Computed values

## Y2PSe (Cmcm)
DFT (r2SCAN) results
volume of the conventional unit cell: 378.7 Å³
number of formula units Z: 4

## Mn2Au5 (C2/m)
DFT (r2SCAN) results
volume of the unit cell: 236.2 Å³
number of formula units Z: 2

## MgAgAs-type PtTiGe
DFT-PBEsol results
volume of the conventional unit cell (12 atoms): 207.3 Å³
volume per atom: 17.28 Å³

## Au6PdMg2 (C2/m, no. 12)
EAM (force field) results
unit-cell volume: 314.5 Å³
number of formula units Z: 2